compound  symmetry  functional  result
Al2PtCo2Ni  P-4m2  DFT (PBEsol)  unit cell volume 181.5 Å³; number of atoms in the cell 12
KLaZr2O6  Pmm2  SevenNet-l3i5 (machine-learned potential)  volume of the unit cell 147.7 Å³; number of formula units Z 1
NpAsS  P4/nmm  OFR2  unit-cell volume 121.4 Å³; number of atoms in the cell 6; volume per atom 20.23 Å³
Sn4SrSe5  Immm  DFT (r2SCAN)  unit cell volume 563.5 Å³; number of formula units Z 2
WZ GaAs  -  GFN1-xTB (tight binding)  unit-cell volume (Z = 2) 96.25 Å³
B1 CsF  -  optB86b-vdW  volume of the unit cell 214.2 Å³; number of atoms in the cell 8
CdMg2O3  Cc  MACE-MPA-0 (machine-learned potential)  unit cell volume (Z = 4) 327.2 Å³; volume per atom 13.63 Å³
PaBr11  P-1  r²SCAN+rVV10  unit-cell volume 425.9 Å³; number of atoms in the cell 12; volume per atom 35.49 Å³
In5Pd4Co  P4/mmm  MACE-MPA-0 (machine-learned potential)  unit-cell volume 173.1 Å³; number of formula units Z 1; volume per atom 17.31 Å³
Ti8N  P-3m1  DFT (PBE)  volume of the unit cell 142.1 Å³; number of atoms in the cell 9
GeO2  P43212  DFT (r2SCAN)  cell volume V 176.7 Å³; number of formula units Z 4
Zn3HgCd2O6  P3m1  DFT (r2SCAN)  unit cell volume 168.3 Å³; number of formula units Z 1